DFT results

DFT (r2SCAN) predicts that hexagonal Rb3FeNi2F9 (No. 194) has a total spin moment of 0.00 μB/formula unit.
DFT (r2SCAN) predicts that tetragonal Li2Mn4GeSbN2 (No. 123) has a net magnetic moment of 0.00 μB/formula unit.
DFT (r2SCAN) gives cubic EuZn (No. 221) a net moment per formula unit of 0.00 μB.
DFT (r2SCAN) predicts that monoclinic PbTaBrF6 (No. 8) has a total spin moment of 0.00 μB/formula unit.
DFT (r2SCAN) predicts that tetragonal BeTe (No. 129) has a magnetic moment of 0.00 μB per formula unit.
r²SCAN+D4 gives orthorhombic YSBr (No. 59) a magnetic moment of 0.00 μB per formula unit.
DFT (r2SCAN) gives tetragonal Li4BN2Cl (No. 123) a total moment μ_tot of 0.00 μB per formula unit.
DFT-PBE gives rhombohedral Ta3Mn3Al2 (No. 160) (remark: doubtful; another spin order may be lower) a total magnetic moment per formula unit of 0.59 μB.
DFT (r2SCAN) predicts that TlBiO2 (R-3m) has a total magnetic moment per formula unit of 0.00 μB.
DFT-PBEsol predicts that rhombohedral La2Ni2S (No. 166) has a net magnetic moment of 0.00 μB/formula unit.
hybrid DFT (HSE06) gives chalcopyrite ZnSiP2 (I-42d) a total spin moment of 0.00 μB/formula unit.
r²SCAN+rVV10 predicts that orthorhombic CsEu2F7 (No. 65) (remark: the magnetic order is undecided) has a magnetic moment of 0.00 μB/formula unit.